First-principles data

[r²SCAN+rVV10] KZnSbS3 (P21/m): Zn quadrupolar coupling constant CQ (absolute value) = 4.35 MHz, highest Zn NQR frequency = 1.24 MHz, principal EFG component Vzz at the Sb site = -22.9 ×10²¹ V/m², asymmetry parameter η of the Sb EFG tensor = 0.08, Sb quadrupolar coupling constant CQ (absolute value) = 301 MHz, highest Sb NQR frequency = 90.2 MHz
[r²SCAN+rVV10] Na3VO2(HIO6)·5H2O (P-1): I quadrupolar coupling constant CQ (absolute value) = 204 MHz, highest I NQR frequency = 60.9 MHz
[r²SCAN] BaCaLa2Ir (P4/mmm): Ca quadrupolar coupling constant CQ (absolute value) = 6.56 MHz, highest Ca NQR frequency = 1.41 MHz
[r²SCAN] TiNiCu (Pnma): Ni quadrupolar coupling constant CQ (absolute value) = 13.0 MHz, highest Ni NQR frequency = 6.59 MHz, principal EFG component Vzz at the Cu site = -1.39 ×10²¹ V/m², asymmetry parameter η of the Cu EFG tensor = 0.07, Cu quadrupolar coupling constant CQ (absolute value) = 7.41 MHz, highest Cu NQR frequency = 3.71 MHz
[r²SCAN] RbSr(CO3)F (P-6m2): Sr quadrupolar coupling constant CQ (absolute value) = 12.3 MHz, highest Sr NQR frequency = 2.06 MHz, principal EFG component Vzz at the C site = 3.18 ×10²¹ V/m², asymmetry parameter η of the C EFG tensor = 0.00, principal EFG component Vzz at the O site = 11.2 ×10²¹ V/m², asymmetry parameter η of the O EFG tensor = 0.93
[r²SCAN] Ca2VIr3 (P63/mmc): V quadrupolar coupling constant CQ (absolute value) = 7.83 MHz, highest V NQR frequency = 1.68 MHz
[r²SCAN+U] K6Na2MnW6O24·12H2O (R-3m): Na quadrupolar coupling constant CQ (absolute value) = 0.539 MHz, highest Na NQR frequency = 0.270 MHz, principal EFG component Vzz at the Mn site = 2.06 ×10²¹ V/m², asymmetry parameter η of the Mn EFG tensor = 0.00, Mn quadrupolar coupling constant CQ (absolute value) = 16.4 MHz, highest Mn NQR frequency = 4.93 MHz
[r²SCAN] La2Th (I4/mmm): Th quadrupolar coupling constant CQ (absolute value) = 1204 MHz, highest Th NQR frequency = 361 MHz
[r²SCAN] PuPdIn (P63/mmc): In quadrupolar coupling constant CQ (absolute value) = 150 MHz, highest In NQR frequency = 24.9 MHz
[r²SCAN+rVV10] Tl4TeBr2 (I-42d): Br quadrupolar coupling constant CQ (absolute value) = 11.9 MHz, highest Br NQR frequency = 6.08 MHz
[r²SCAN] BaPd4B (Pnma): B quadrupolar coupling constant CQ (absolute value) = 0.629 MHz, highest B NQR frequency = 0.328 MHz
[r²SCAN] Ra2AgScO4 (P4/mmm): Sc quadrupolar coupling constant CQ (absolute value) = 27.5 MHz, highest Sc NQR frequency = 5.89 MHz
[r²SCAN] CaLa2Cu2O6 (I4/mmm): La quadrupolar coupling constant CQ (absolute value) = 89.0 MHz, highest La NQR frequency = 19.1 MHz, principal EFG component Vzz at the Cu site = -4.83 ×10²¹ V/m², asymmetry parameter η of the Cu EFG tensor = 0.00, Cu quadrupolar coupling constant CQ (absolute value) = 25.7 MHz, highest Cu NQR frequency = 12.8 MHz
[r²SCAN] LiCaP (Pnma): Ca quadrupolar coupling constant CQ (absolute value) = 1.68 MHz, highest Ca NQR frequency = 0.359 MHz, principal EFG component Vzz at the P site = 1.74 ×10²¹ V/m², asymmetry parameter η of the P EFG tensor = 0.04
[r²SCAN+rVV10] CaBrCl (P3m1): Br quadrupolar coupling constant CQ (absolute value) = 7.64 MHz, highest Br NQR frequency = 3.82 MHz, principal EFG component Vzz at the Cl site = -2.44 ×10²¹ V/m², asymmetry parameter η of the Cl EFG tensor = 0.00, Cl quadrupolar coupling constant CQ (absolute value) = 4.82 MHz, highest Cl NQR frequency = 2.41 MHz
[r²SCAN+rVV10] Ba4InBi4 (P42/nmc): In quadrupolar coupling constant CQ (absolute value) = 21.1 MHz, highest In NQR frequency = 3.52 MHz, principal EFG component Vzz at the Bi site = 52.0 ×10²¹ V/m², asymmetry parameter η of the Bi EFG tensor = 0.16, Bi quadrupolar coupling constant CQ (absolute value) = 530 MHz, highest Bi NQR frequency = 88.2 MHz